At the r2SCAN+rVV10 and r2SCAN level, NbAu3Te4 in P-43m shows a dimensionless Fröhlich hole–phonon coupling constant of 0.173, a hole polaron binding energy of 1.9 meV, a polaron effective mass m_p* (holes) of 0.44 m₀ and a mean longitudinal optical phonon energy of 11 meV. At the r2SCAN level, CaAu2(SO4)4 in C2/m shows a dimensionless Fröhlich hole–phonon coupling constant of 10.8 and a mean longitudinal optical phonon energy of 53 meV. According to r2SCAN, SrIr2P2 in P3221 has a dimensionless Fröhlich hole–phonon coupling constant of 0.144, a hole polaron binding energy of 4.0 meV, a polaron effective mass m_p* (holes) of 0.49 m₀ and a mean longitudinal optical phonon energy of 28 meV. According to r2SCAN+rVV10 and r2SCAN, thorium tetrachloride in I4_1/amd has a dimensionless Fröhlich hole–phonon coupling constant of 4.04, a hole polaron binding energy of 126 meV and a mean longitudinal optical phonon energy of 29 meV. At the r2SCAN level, brenkite (Ca2CO3F2) shows a dimensionless Fröhlich hole–phonon coupling constant of 26.7 and a mean longitudinal optical phonon energy of 45 meV. At the r2SCAN level, La3BeInS7 in P63 shows a dimensionless Fröhlich hole–phonon coupling constant of 2.16, a hole polaron binding energy of 76 meV and a mean longitudinal optical phonon energy of 34 meV. At the r2SCAN level, Hf2FePtSb2 in I-42d shows a dimensionless Fröhlich hole–phonon coupling constant of 0.504, a hole polaron binding energy of 16 meV, a polaron effective mass m_p* (holes) of 1.5 m₀ and a mean longitudinal optical phonon energy of 32 meV. According to r2SCAN+rVV10 and r2SCAN, BiAlS3 in P21/c has a dimensionless Fröhlich hole–phonon coupling constant of 1.91, a hole polaron binding energy of 55 meV and a polaron effective mass m_p* (holes) of 1.4 m₀. According to r2SCAN+rVV10 and r2SCAN, BiAgTeSe in P6_3mc has a dimensionless Fröhlich hole–phonon coupling constant of 1.44, a hole polaron binding energy of 24 meV and a mean longitudinal optical phonon energy of 16 meV. According to r2SCAN, half-Heusler RhScTe has a dimensionless Fröhlich hole–phonon coupling constant of 0.212, a hole polaron binding energy of 6.1 meV, a polaron effective mass m_p* (holes) of 0.32 m₀ and a mean longitudinal optical phonon energy of 29 meV. At the r2SCAN level, MgB12C2 in Imma shows a dimensionless Fröhlich hole–phonon coupling constant of 1.08, a hole polaron binding energy of 36 meV, a polaron effective mass m_p* (holes) of 1.3 m₀ and a mean longitudinal optical phonon energy of 34 meV. At the r2SCAN level, VAlCa2O6 in C2/m shows a dimensionless Fröhlich hole–phonon coupling constant of 2.77, a hole polaron binding energy of 245 meV, a polaron effective mass m_p* (holes) of 3.5 m₀ and a mean longitudinal optical phonon energy of 85 meV. According to r2SCAN+rVV10 and r2SCAN, Ba6Te3Se2S in C2/m has a dimensionless Fröhlich hole–phonon coupling constant of 2.34, a hole polaron binding energy of 51 meV, a polaron effective mass m_p* (holes) of 1.1 m₀ and a mean longitudinal optical phonon energy of 21 meV. According to r2SCAN, magnesium hafnate in R3c has a dimensionless Fröhlich hole–phonon coupling constant of 4.99, a hole polaron binding energy of 433 meV, a polaron effective mass m_p* (holes) of 15 m₀ and a mean longitudinal optical phonon energy of 81 meV. According to r2SCAN+rVV10 and r2SCAN, ZnSiSb2 in I-42d has a dimensionless Fröhlich hole–phonon coupling constant of 0.034, a hole polaron binding energy of 0.93 meV and a mean longitudinal optical phonon energy of 27 meV.